Simulation summary

Within DFT-r2SCAN, MnBe3 [P-4m2, #115] is found to have a cell volume V (Z = 3) of 106.9 Å³ and a volume per atom of 8.910 Å³. TiP-type zirconium monoarsenide was studied in optPBE-vdW, where its cell volume V equals 167.0 Å³ and its number of atoms in the cell equals 8. Within DFT-PBEsol, Cs2Te (cesium telluride) [Fm-3m, #225] is found to have a cell volume V (Z = 4) of 679.0 Å³. Within DFT-r2SCAN, Ta5Rh [C2/m, #12] is found to have a cell volume V (Z = 2) of 206.4 Å³ and a volume per atom of 17.20 Å³. Within DFT-PBEsol, TiMoCo [Imm2, #44] is found to have a cell volume V of 81.72 Å³ and a number of atoms in the cell of 6. Na5LiO3 [C2/m] was studied in DFT-PBE, where its cell volume V (Z = 4) equals 494.3 Å³. Within DFT-r2SCAN, Ac2CdO4 [Pbca] is found to have a cell volume V of 490.8 Å³ and a number of formula units Z of 4. Ge5C [P3m1, #156] was studied in r2SCAN+rVV10, where its cell volume V (6 atoms) equals 115.1 Å³. Within DFT-r2SCAN, LuBe5 [P6/mmm, #191] is found to have a cell volume V of 66.18 Å³, a number of atoms in the cell of 6 and a volume per atom of 11.03 Å³. Within DFT-PBEsol, Pd3Au3Sn2 [R-3m, #166] is found to have a cell volume V (hexagonal axes) of 411.6 Å³ and a number of atoms in the cell of 24. Within revTPSS, HfZr3N4 [R-3m] is found to have a cell volume V (hexagonal axes, 24 atoms) of 285.8 Å³. Zr2Ir6B [Fm-3m, #225] was studied in DFT-r2SCAN, where its cell volume V equals 526.0 Å³ and its number of formula units Z equals 4. Within DFT-r2SCAN, Pt6GaSn [P4/mmm, #123] is found to have a cell volume V (8 atoms) of 124.9 Å³. Ba2AgWO6 [C2/m, #12] was studied in DFT-r2SCAN, where its cell volume V (20 atoms) equals 292.4 Å³. Ba4Cu5Ag [C2/m, #12] was studied in DFT-r2SCAN, where its cell volume V (Z = 2) equals 716.6 Å³. HfIr [Pnma, #62] was studied in DFT-r2SCAN, where its cell volume V (8 atoms) equals 143.4 Å³ and its volume per atom equals 17.93 Å³. SrMgAu2Ga2 [P-3m1, #164] was studied in HSEsol+SOC, where its cell volume V equals 125.1 Å³, its number of formula units Z equals 1 and its volume per atom equals 20.86 Å³. Ac2HgIO8 [C2/m, #12] was studied in DFT-r2SCAN, where its cell volume V equals 394.3 Å³ and its number of formula units Z equals 2. Within r2SCAN+U, Nd2FeAlO6 [P2_1/c, #14] is found to have a cell volume V (20 atoms) of 226.4 Å³. Within r2SCAN+U, CoGeF6 [R-3, #148] is found to have a cell volume V (hexagonal axes) of 285.1 Å³ and a number of formula units Z of 3. Within DFT-PBE, HfTa3Ge [P4/nmm, #129] is found to have a cell volume V (10 atoms) of 186.4 Å³ and a volume per atom of 18.64 Å³. SnSi2O6 [C2] was studied in AM05, where its cell volume V equals 246.1 Å³ and its number of atoms in the cell equals 18. Within HISS, Ta3W2Ti [Cmm2, #35] is found to have a cell volume V (Z = 2) of 204.9 Å³. Within DFT-r2SCAN, La2Cu2GeAl [P-6m2, #187] is found to have a cell volume V (6 atoms) of 137.2 Å³ and a volume per atom of 22.87 Å³. AgTa2Se4 [Pmm2, #25] was studied in DFT-r2SCAN, where its cell volume V (Z = 1) equals 169.8 Å³. Within r2SCAN+rVV10, Eu4Sb2O [I4/mmm, #139] is found to have a cell volume V (14 atoms) of 391.6 Å³. Within DFT-r2SCAN, HfTiNi6 [P4/mmm] is found to have a cell volume V (8 atoms) of 96.00 Å³. Within PET-OMat-S (machine-learned potential), HfTiVN4 [Cmc2_1, #36] is found to have a cell volume V (Z = 4) of 283.5 Å³. TmCo2InSn [P4/nmm] was studied in DFT-PBE, where its cell volume V (Z = 2) equals 189.8 Å³. Within DFT-r2SCAN, SrPt5P3 [Cmcm] is found to have a cell volume V (36 atoms) of 625.7 Å³ and a volume per atom of 17.38 Å³. Within DFT-PBEsol, InAu2Sb [P4/mmm, #123] is found to have a cell volume V (Z = 1) of 89.67 Å³ and a volume per atom of 22.42 Å³. Na4PaO5 [I4/m, #87] was studied in DFT-r2SCAN, where its cell volume V (20 atoms) equals 265.0 Å³.